We ran r2SCAN meta-GGA on Sc4NiRh2Zn (R-3m) (remark: metallic, and in good metals electrons carry most of the heat) and found that its Pugh's ductility index (B/G) is 2.57, its longitudinal wave speed cL is 5.41 km s⁻¹, its transverse speed of sound is 2.74 km s⁻¹, its average speed of sound is 3.07 km s⁻¹, its T_Debye is 357 K and its minimum phonon thermal conductivity is 0.92 W/m·K.
We ran r2SCAN meta-GGA on zinc-blende BeSe (F-43m) (+1.2% biaxial strain in the (111) plane) and found that its lowest q = 0 optical phonon frequency ν_opt (minus sign if imaginary) is 475.3 cm-1.
We ran r2SCAN meta-GGA on RhPd14Ga (Amm2) and found that its principal component of the electric field gradient at the rhodium site is 3.58 ×10²¹ V/m², its Rh quadrupolar asymmetry parameter ηQ is 0.73, its principal component of the electric field gradient at the gallium site is 1.47 ×10²¹ V/m², its Ga quadrupolar asymmetry parameter ηQ is 0.13, its magnitude of the Ga quadrupole coupling constant is 6.06 MHz and its Ga NQR frequency ν_NQR (highest line) is 3.04 MHz.
We ran r2SCAN meta-GGA on MnRu (Pm-3m) and found that its spin-wave bandwidth is 228 meV.
We ran r2SCAN with HSE06 band edges on a germanium dopant on a phosphorus site (Ge_P) in CdP4 (P2_1/c) (Wyck. 4e, frac. coords [0.4, 0.6, 0.1]) and found that its acceptor ionization energy (0/−) is 0.01 eV and its acceptor level (0/−) below Ec is 1.02 eV.
When BaCaGe2 (Pnma) is calculated with r2SCAN meta-GGA, the interband ε2 at 3 eV is 13 and the interband ε2 at 5 eV is 5.9.
When Ba6Te3SeI2 (C2/m) is calculated with r2SCAN+rVV10, the calculated Eg^SOC is 0.00 eV.
When In7Te10 (R32) is calculated with r2SCAN + spin-orbit coupling (remark: The undoped crystal's own electrons and holes change the coefficient by 10 μV/K or more up to 10¹⁸ per cm³ at 900 K, and the second set's often at heavier doping and lower temperature too. Those values hang on the gap, and on giving electrons and holes the same relaxation time. r2SCAN usually makes a gap too narrow. In the DFT code and without spin-orbit coupling, HSE06 gives these bands a gap of 1.72 eV), the undoped Seebeck coefficient at 600 K is -346 μV/K and the undoped Seebeck coefficient at 900 K is -226 μV/K.
When Rb2PdCuF6 (Fm-3m) (same cell size and shape as Rb2PdAgF6) is calculated with r2SCAN meta-GGA, the average distance from each atom to its closest neighbor is 2.312 Å and the avg. NN distance at the Cu site (6 neighbors) is 2.109 Å.
When electron carriers in Ag3CuIn4Te8 (P-4) is calculated with HSE06 + spin-orbit coupling, the peak τ-scaled power factor σS²/τ at room temperature is 1.1 ×10¹⁰ W/(m K² s), the peak τ-scaled power factor σS²/τ at 600 K is 4.1 ×10¹⁰ W/(m K² s) and the peak τ-scaled power factor σS²/τ at 900 K is 12 ×10¹⁰ W/(m K² s).
When FeCrO3 (R-3) is calculated with r2SCAN+U shifted to the HSE06 gap, the refractive index in the long-wavelength limit is 2.36, the electronic contribution to the dielectric constant is 5.58, the real part of the complex refractive index at 589 nm is 2.52, the Δn (long-wavelength limit) is 0.052, the double refraction for 589 nm light is 0.070 and the V-number is 8.8.
When LiUCl6 (C2) is calculated with r2SCAN+rVV10, the mean Bader charge on lithium atoms is 0.92 e, the mean Bader charge on uranium atoms is 2.51 e and the mean Bader charge on chlorine atoms is -0.57 e.
We ran r2SCAN+rVV10 shifted to the HSE06 gap on CaYAgTeSe2 (Cmcm) and found that its calculated absorption onset relative to the band gap is 0.90 eV, its energy at which direct absorption first reaches 10 per micrometre is 2.95 eV, its absorption coefficient at 589 nm from direct transitions is 0.86 per μm and its theoretical maximum power conversion efficiency of a 0.5 μm thick solar cell from direct absorption is 16.3 %.
We ran derived from r2SCAN and from the RPA on the volume (on r2SCAN's orbitals) on NbFeSb half-Heusler and found that its decrease in size with the random phase approximation is -0.7 %.
When La8Co2In3 (Pmn2_1) is calculated with r2SCAN meta-GGA, the DOS at EF is 0.68 per eV per atom.
We ran r2SCAN meta-GGA on Ca2Pb (Pnma) and found that its effective hole mass parallel to a is 0.099 m_0, its hole effective mass along the c axis is 0.96 m_0 and its hole eff. mass (b direction) is 1.4 m_0.